First-principles data

compound & symmetry & method & result \\
\hline
Mo$_{4}$GaSiC$_{2}$ & P-6m2 & PET-MAD-S 1.6 (machine-learned potential) & cell volume V (8 atoms) 104.5 Å³ \\
MgZn$_{4}$O$_{5}$ & I-4 & PBEsol & cell volume V 236.9 Å³; number of formula units Z 2 \\